compound	symmetry	case	theory	remark	result
rhombohedral LiGaSn2O6	R3	-	SevenNet-0+D3(BJ) (machine-learned potential)	-	lowest optical phonon frequency at Γ (imaginary shown as negative) 144.4 cm-1
cubic Hg3Se2Cl2	I213	antisite selenium on the mercury sublattice, optimal growth conditions for forming the defect	r²SCAN+rVV10 with HSE06 band edges	further charges may be stable	defect formation energy at the valence band maximum (q = +2) -0.79 eV; defect formation energy at the valence band maximum (q = +1) 0.18 eV; defect formation energy at the valence band maximum (q = 0) 1.44 eV; defect formation energy at the valence band maximum (q = -1) 3.46 eV; defect formation energy at the valence band maximum (q = -2) 5.41 eV
scheelite-type BaMoO4	I41/a	native oxygen interstitial, optimal growth conditions for forming the defect	r²SCAN with HSE06 band edges	-	defect formation energy at the valence band maximum (q = -2) 8.82 eV
BaCuTe2O7	Ama2	-	r2SCAN	-	average linear TEC at T = 1000 K 11.6 ×10⁻⁶ K⁻¹